At the DFT-r2SCAN level, ZrTiO4 [Pnc2] shows a volume of the conventional unit cell of 136.2 Å³ and a number of atoms in the cell of 12.
At the DFT-r2SCAN level, Sn2Co3Nb2 [P-4m2, tetragonal] shows a volume of the conventional unit cell (7 atoms) of 111.1 Å³ and a volume per atom of 15.87 Å³.
At the DFT-r2SCAN level, Ca3(BO3)2 [R-3c] shows a volume of the conventional unit cell (hexagonal axes) of 758.3 Å³ and a number of atoms in the cell of 66.
At the r²SCAN+rVV10 level, La16MgPd15Sb32 [I-42m] shows a volume of the conventional unit cell (128 atoms) of 3284 Å³.
According to vdW-DF2, RuHfPb2O6 [C2/m, monoclinic] has a volume of the conventional unit cell of 286.7 Å³ and a number of formula units Z of 2.
At the rVV10 level, C12H12Br2Cl2AuN2 [P-1] shows a volume of the conventional unit cell (Z = 1) of 380.4 Å³.
According to r²SCAN+D3(BJ), HfTaSe4 [P-3m1] has a volume of the conventional unit cell (6 atoms) of 141.1 Å³.
At the SevenNet-l3i5 (machine-learned potential) level, IrLaGeN [P4/nmm, tetragonal] shows a volume of the conventional unit cell of 142.0 Å³ and a number of atoms in the cell of 8.
At the MEAM (force field) level, NiCo3Mn4 [Fmm2, orthorhombic] shows a volume of the conventional unit cell (Z = 4) of 368.3 Å³.
According to DFT-r2SCAN, InZn2CuO4 [P-3m1, trigonal] has a volume of the conventional unit cell (8 atoms) of 101.4 Å³.
At the HSE06+D3 level, TiZrHfSe6 [P312, trigonal] shows a volume of the conventional unit cell of 221.2 Å³ and a number of formula units Z of 1.
According to DFT-r2SCAN, ordered Mg0.5Cd0.5O [Pna2_1, orthorhombic] has a volume of the conventional unit cell of 221.6 Å³ and a number of atoms in the cell of 16.
According to DFT-r2SCAN, YZr3S6 [C2/m] has a volume of the conventional unit cell (Z = 2) of 441.4 Å³.
At the MACE-MPA-0 (machine-learned potential) level, CoAl (cobalt aluminide) [P2_13, cubic] shows a volume of the conventional unit cell of 96.64 Å³, a number of atoms in the cell of 8 and a volume per atom of 12.08 Å³.
According to DFT-PBEsol, PdSeS [Pca2_1, orthorhombic] has a volume of the conventional unit cell of 237.1 Å³ and a number of formula units Z of 4.
According to DFT-PBEsol, Li6ZnCl8 [Fm-3m] has a volume of the conventional unit cell of 1053 Å³, a number of formula units Z of 4 and a volume per atom of 17.55 Å³.
According to DFT-PBEsol, ScYCS [P6_3mc, hexagonal] has a volume of the conventional unit cell (8 atoms) of 133.7 Å³.
At the PET-OMat-S (machine-learned potential) level, α-copper indium diselenide shows a volume of the conventional unit cell of 405.7 Å³, a number of formula units Z of 4 and a volume per atom of 25.36 Å³.
At the DFT-r2SCAN level, Pd3Co2La8 [C2/m, monoclinic] shows a volume of the conventional unit cell of 797.9 Å³ and a number of atoms in the cell of 26.
At the PET-OMAD-S+D3(BJ) (machine-learned potential) level, Hf3GeO8 [R-3, rhombohedral] (remark: doubtful) shows a volume of the conventional unit cell (hexagonal axes) of 373.1 Å³ and a number of atoms in the cell of 36.
According to DFT-PBE, face-centered cubic palladium has a volume of the conventional unit cell (4 atoms) of 61.96 Å³.
According to DFT-r2SCAN, GaMn2ZrGe [I4mm, tetragonal] has a volume of the conventional unit cell (Z = 2) of 164.8 Å³.
According to HISS+SOC, Cs3AlGa2Bi3H3 [R3] has a volume of the conventional unit cell (hexagonal axes) of 1076 Å³, a number of formula units Z of 3 and a volume per atom of 29.88 Å³.
At the r²SCAN+rVV10 level, Bi3AsTe2 [C2/c, monoclinic] shows a volume of the conventional unit cell (Z = 4) of 739.4 Å³.